crystal & space group & theory & result \\
\hline
As₅GaIn₄ & Cm & N12 & unit cell volume (20 atoms) 538.0 Å³ \\
AuNaPo & Pnma & r2SCAN+rVV10 & unit-cell volume (Z = 4) 355.7 Å³ \\
stannite-type Cu₂HgSnTe₄ & - & r²SCAN & unit cell volume (16 atoms) 484.4 Å³ \\
TiMo2RuN2 & Imm2 & PET-OMAD-S (machine-learned potential) & volume of the unit cell 138.0 Å³; number of formula units Z 2 \\
AgMoRu & I4mm & HSE06 & unit-cell volume (Z = 2) 94.39 Å³ \\
S₅Sc₅Se & P1̄ & r²SCAN & unit cell volume (Z = 1) 216.0 Å³ \\
C₂HgN₂ & I4̄2d & optPBE-vdW & unit-cell volume (40 atoms) 848.8 Å³ \\
zinc orthovanadate (Zn₃V₂O₈) & Cmce & r2SCAN+rVV10 & cell volume V (Z = 4) 570.4 Å³ \\
O₄SiSn & P6₃mc & MACE-MPA-0 (machine-learned potential) & cell volume 274.9 Å³; number of formula units Z 2; volume per atom 22.91 Å³ \\
AgAl₃Y₄ & Pmmm & LDA & unit cell volume 176.3 Å³; number of atoms in the cell 8; volume per atom 22.04 Å³ \\
AuBr₄Cs₂ & P4/mmm & r2SCAN+rVV10 & unit cell volume 288.8 Å³; number of formula units Z 1 \\
BaO₉Si₄ & P6̄c2 & HSE06 & conventional cell volume 344.1 Å³; number of formula units Z 2 \\
SSb₃ScTe₅ & R3m & rVV10 & unit-cell volume (hexagonal axes) 943.0 Å³; number of formula units Z 3 \\
BN₃ScY & Imm2 & PBEsol & unit cell volume 139.2 Å³; number of formula units Z 2 \\
Al₂K₂O₇Sb₂ & P3̄m1 & r²SCAN & unit cell volume (13 atoms) 222.7 Å³ \\
diamond cubic silicon & Fd3̄m & PBE & volume of the unit cell (8 atoms) 163.5 Å³ \\